Simulation summary

Task: estimate the r2SCAN result for CuNd2O14S2Te2 (P-1) (calculated at 600 K).
Answer: third-order force as a percentage of the second-order force for classical thermal displacements 19

Q: What does r2SCAN give for La2GaN3 (C2/c) (at 600 K)?
A: The third-order force as a percentage of the second-order force for classical thermal displacements is 21, the percentage of the inverse lifetime of heat-carrying phonons due to four-phonon collisions is 15 and the off-diagonal contribution to lattice thermal conductivity in percent is 36.

Q: What does r2SCAN+rVV10 give for Am4Br6O (P63mc) (calculated at 300 K)?
A: The third-order force as a percentage of the second-order force for classical thermal displacements is 22, the percentage of the inverse lifetime of heat-carrying phonons due to four-phonon collisions is 13 and the off-diagonal contribution to lattice thermal conductivity in percent is 28.

Task: estimate the r2SCAN result for y-YPS (calculated at 600 K).
Answer: third-order force as a percentage of the second-order force for classical thermal displacements 19, percentage of the inverse lifetime of heat-carrying phonons due to four-phonon collisions 7 and off-diagonal contribution to lattice thermal conductivity in percent 14

Q: What does r2SCAN give for Ge3O12Sb4 (I-43d) (calculated at 600 K)?
A: The third-order force as a percentage of the second-order force for classical thermal displacements is 22 and the percentage of the inverse lifetime of heat-carrying phonons due to four-phonon collisions is 13.

Task: estimate the r2SCAN result for CaB5O7F3 (Cmc21) (at 600 K).
Answer: third-order force as a percentage of the second-order force for classical thermal displacements 16

Q: What does r2SCAN+rVV10 give for GeSc4Te4 (C2/m) (calculated at 300 K)?
A: The third-order force as a percentage of the second-order force for classical thermal displacements is 18, the percentage of the inverse lifetime of heat-carrying phonons due to four-phonon collisions is 5 and the off-diagonal contribution to lattice thermal conductivity in percent is 2.

Q: What does r2SCAN+U give for CaMo2O4 (Fd-3m) (calculated at 300 K)?
A: The third-order force as a percentage of the second-order force for classical thermal displacements is 18, the percentage of the inverse lifetime of heat-carrying phonons due to four-phonon collisions is 13 and the off-diagonal contribution to lattice thermal conductivity in percent is 4.

Task: estimate the r2SCAN result for cesium vanadium trioxide (Pbcm) (calculated at 300 K).
Answer: third-order force as a percentage of the second-order force for classical thermal displacements 16

Task: estimate the r2SCAN result for P2PtSi3 (P1) (calculated at 600 K).
Answer: third-order force as a percentage of the second-order force for classical thermal displacements 19, percentage of the inverse lifetime of heat-carrying phonons due to four-phonon collisions 5 and off-diagonal contribution to lattice thermal conductivity in percent 1

Q: What does r2SCAN give for Gd3NOSe2 (C2/m) (calculated at 300 K)?
A: The third-order force as a percentage of the second-order force for classical thermal displacements is 15, the percentage of the inverse lifetime of heat-carrying phonons due to four-phonon collisions is 11 and the off-diagonal contribution to lattice thermal conductivity in percent is 4.

Task: estimate the r2SCAN+rVV10 result for Ga2Mg2Se5 (P-3m1) (calculated at 600 K).
Answer: third-order force as a percentage of the second-order force for classical thermal displacements 28, percentage of the inverse lifetime of heat-carrying phonons due to four-phonon collisions 15 and off-diagonal contribution to lattice thermal conductivity in percent 7

Q: What does r2SCAN+rVV10 give for ordered W0.25Mo0.75Te0.5S1.5 (P-6m2) (calculated at 600 K)?
A: The third-order force as a percentage of the second-order force for classical thermal displacements is 17, the percentage of the inverse lifetime of heat-carrying phonons due to four-phonon collisions is 8 and the off-diagonal contribution to lattice thermal conductivity in percent is 0.00.

Q: What does r2SCAN give for beryllium monoxide (P42/mnm) (calculated at 300 K)?
A: The third-order force as a percentage of the second-order force for classical thermal displacements is 13, the percentage of the inverse lifetime of heat-carrying phonons due to four-phonon collisions is 4 and the off-diagonal contribution to lattice thermal conductivity in percent is 0.00.

Q: What does r2SCAN give for O3SY3 (R-3) (calculated at 300 K)?
A: The third-order force as a percentage of the second-order force for classical thermal displacements is 14, the percentage of the inverse lifetime of heat-carrying phonons due to four-phonon collisions is 3 and the off-diagonal contribution to lattice thermal conductivity in percent is 2.

Q: What does r2SCAN give for ordered Ba1.5Ca0.5Si (Ibam) (calculated at 300 K)?
A: The third-order force as a percentage of the second-order force for classical thermal displacements is 20, the percentage of the inverse lifetime of heat-carrying phonons due to four-phonon collisions is 15 and the off-diagonal contribution to lattice thermal conductivity in percent is 11.

Q: What does r2SCAN give for B4La5N9 (Pbcm) (calculated at 300 K)?
A: The third-order force as a percentage of the second-order force for classical thermal displacements is 13, the percentage of the inverse lifetime of heat-carrying phonons due to four-phonon collisions is 11 and the off-diagonal contribution to lattice thermal conductivity in percent is 20.

Task: estimate the r2SCAN+U result for Ca5CoO6 (C2/m) (calculated at 300 K).
Answer: third-order force as a percentage of the second-order force for classical thermal displacements 14 and percentage of the inverse lifetime of heat-carrying phonons due to four-phonon collisions 22

Q: What does r2SCAN+rVV10 give for NaTbSe2 (R-3m) (at 300 K)?
A: The third-order force as a percentage of the second-order force for classical thermal displacements is 21, the percentage of the inverse lifetime of heat-carrying phonons due to four-phonon collisions is 12 and the off-diagonal contribution to lattice thermal conductivity in percent is 3.

Task: estimate the r2SCAN+U result for NiO24P6Ti3V2 (R3) (calculated at 600 K).
Answer: third-order force as a percentage of the second-order force for classical thermal displacements 19, percentage of the inverse lifetime of heat-carrying phonons due to four-phonon collisions 23 and off-diagonal contribution to lattice thermal conductivity in percent 42

Q: What does r2SCAN+U give for cobalt orthogermanate (R-3m) (calculated at 300 K)?
A: The third-order force as a percentage of the second-order force for classical thermal displacements is 16, the percentage of the inverse lifetime of heat-carrying phonons due to four-phonon collisions is 3 and the off-diagonal contribution to lattice thermal conductivity in percent is 2.

Q: What does r2SCAN+rVV10 give for lithium guanidinate (P21/c) (calculated at 300 K)?
A: The third-order force as a percentage of the second-order force for classical thermal displacements is 15.

Task: estimate the r2SCAN result for KSnPS4 (P21/c) (at 300 K).
Answer: third-order force as a percentage of the second-order force for classical thermal displacements 18, percentage of the inverse lifetime of heat-carrying phonons due to four-phonon collisions 17 and off-diagonal contribution to lattice thermal conductivity in percent 49

Q: What does r2SCAN give for gallium orthotantalate (Pnc2) (calculated at 300 K)?
A: The third-order force as a percentage of the second-order force for classical thermal displacements is 13, the percentage of the inverse lifetime of heat-carrying phonons due to four-phonon collisions is 5 and the off-diagonal contribution to lattice thermal conductivity in percent is 7.